First-principles data

According to PBEsol, Ag (Fm-3m) has a cell volume (4 atoms) of 66.58 Å³.
According to PBEsol, tetragonal Ni₂RbP₄ (I4/mmm, No. 139) has a cell volume (Z = 2) of 240.5 Å³.
At the r2SCAN level, LiFe3Rh4 (Im-3m) shows a cell volume (Z = 2) of 209.6 Å³.
According to PBE, tetragonal NiCoMn₂ (P4/mmm, No. 123) has a cell volume of 48.44 Å³, a number of formula units Z of 1 and a volume per atom of 12.11 Å³.